First-principles data

formula & space group & system & functional & remark & result \\
\hline
orthorhombic Co₂Si(100) on a tetragonal Ti₃Ge(100) substrate & - & - & r2SCAN+rVV10 & - & work of separation per unit area 5.14 J/m^2; d_min (film–substrate) 2.17 Å; contact potential difference Φ(Co₂Si) − Φ(Ti₃Ge) 0.130 eV \\
VMo₂Al & Ama2 & - & r2SCAN & - & V/N 14.6 Å3/atom \\
BeHgPb₂As₄ & I4̄2m & - & PBEsol & - & lowest ω_opt(Γ) (< 0 if imaginary) 35.13 cm-1 \\
Ti₂RuPt & Cmcm & - & r2SCAN & - & Ti-site V_zz 1.36 ×10²¹ V/m²; asymmetry parameter η of the Ti EFG tensor 0.49; magnitude of e²qQ/h at the Ti site 8.11 MHz; highest-frequency Ti NQR line 1.69 MHz; Ru-site V_zz 1.33 ×10²¹ V/m²; asymmetry parameter η of the Ru EFG tensor 0.37 \\
CsSnBO₃ & P2₁3 & - & r2SCAN & - & elastic constant C11 36.6 GPa; elastic constant C12 17.3 GPa; elastic constant C44 5.2 GPa \\
Ta₂NiRh & P4mm & - & r2SCAN & - & modulus of rigidity 85.4 GPa; Young's modulus (Y) 228 GPa; Poisson's ratio σ 0.34; mass density 14.4 g/cm³; bulk modulus under hydrostatic loading 234 GPa; universal anisotropy index A^U 0.95 \\
Ca₃BN₃ & P4/mmm & point defect v_N, multiplicity 1, Wyckoff letter c, fractional position 0.5, 0.5, 0 & r2SCAN with HSE06 band edges & further charges may be stable & ZPL (h⁺ capture at q = +1) 0.88 eV; d_FC (hole capture, initial charge state +1) 0.45 eV; avg. phonon energy (h⁺ capture at q = +1) 48 meV; lower-bound Huang-Rhys factor for capture of a hole by the defect with charge +1 9.5; ΔE_b (classical, nonradiative hole capture, q = +1) 0.10 eV; luminescence band maximum for radiative capture of a hole by the defect with charge +1 0.43 eV \\
YCuZrS₄ & Imma & - & r2SCAN & - & d_NN(Cu–S) 2.31 Å; d_NN(Zr–S) 2.56 Å; d_NN(Y–S) 2.70 Å \\
PtNi₅Al₆ & Cmmm & (010) facet, 6.2 Å thick film & PBEsol & - & E_surf 1.79 J/m^2 \\
HgBeTe₂ & I4̄2d & - & r2SCAN+rVV10 & - & enthalpy of formation -0.30 eV/atom \\
Fe₈₄B₁₁Co₅ amorphous alloy & - & - & r2SCAN & a learned potential made the glass & harmonic lattice specific heat C_V at 500 K 0.467 J g⁻¹ K⁻¹; harmonic lattice specific heat C_V at 600 K 0.473 J g⁻¹ K⁻¹ \\
Zr₃Co₃Ga & Cmcm & - & r2SCAN & - & ρ × λ (worst axis) 26.0 ×10⁻¹⁶ Ω m² \\
In₄NAs₃ & Amm2 & biaxially strained by -2.25% in the (001) plane, cell otherwise fixed & r2SCAN & - & lowest ω_opt(Γ) (< 0 if imaginary) 32.39 cm-1 \\
NiFe₅O₈ & R3̄m & (0001) facet, a half layer of Ni termination above Fe & r2SCAN & - & outward displacement of the outermost Ni atoms relative to the slab centre -0.18 Å \\
Sc₂Ga₃Al & Fmmm & - & r2SCAN & - & CIELAB lightness L* 77; color coordinate a* 2; b* -2; C* value in CIELAB color space 3 \\
a-In₂O₃-Ga₂O₃-ZnO (31.2 mol% In₂O₃ and 25 mol% Ga₂O₃, balance ZnO) & - & - & r2SCAN+rVV10 & a learned potential made the glass & ρ 6.146 g/cm³; Young's modulus (Y) 106.861 GPa; mean cationic coordination number ⟨CN⟩ 4.928; average bond length 2.044 Å; formation energy -1.804 eV/atom \\
ZrVO₄ & P2₁/c & - & r2SCAN+U & has imaginary modes; without LO-TO splitting & ω_max(Γ) 794 cm-1 \\
Ga₂Al₂As₂O₉ & Pbam & holes & r2SCAN + spin-orbit coupling & - & S at carrier concentration 1e+18 cm⁻³ and T = 900 K 840 μV K⁻¹; S at carrier concentration 1e+19 cm⁻³ and T = 900 K 642 μV K⁻¹; S at carrier concentration 1e+20 cm⁻³ and T = 900 K 443 μV K⁻¹; S at carrier concentration 1e+21 cm⁻³ and T = 900 K 242 μV K⁻¹ \\
lonsdaleite Ge & - & point defect N_Ge & r2SCAN with HSE06 band edges & - & acceptor ionization energy (0/1-) 0.12 eV; transition level ε(0/1-) measured down from the CBM 0.27 eV \\
CaCu₂SiO₄ & I4̄2m & - & PBEsol & doubtful: the gap is so narrow that the bands may be inverted & conduction-band effective mass 0.39 m_0 \\
GeSeS & I2₁2₁2₁ & - & HSE06 & - & calculated E_gap 2.72 eV \\
Mg₂SnZn₂Te₅ & Imm2 & - & r2SCAN & - & V/N 33.7 Å3/atom \\
Sr₂AgIn₃ & Cm & - & r2SCAN & - & electron–phonon coupling constant λ 0.43; percentage of the electron-phonon coupling constant λ from the three lowest branches 40 %; T_c 0.24 K; superconducting critical temperature T_c (anisotropic calculation) 0.27 K; McMillan T_c 0.28 K; Allen-Dynes superconducting critical temperature 0.28 K \\
monoclinic RbTaO3 & C2/m & Cl on O's site, site 4i at 0.33 0 0.91, in the growth that favours it most & r2SCAN with HSE06 band edges & - & ΔE_f(q = +1) with the Fermi energy at the VBM -2.58 eV; ΔE_f(q = 0) with the Fermi energy at the VBM 1.67 eV; ΔE_f(q = -1) with the Fermi energy at the VBM 6.69 eV \\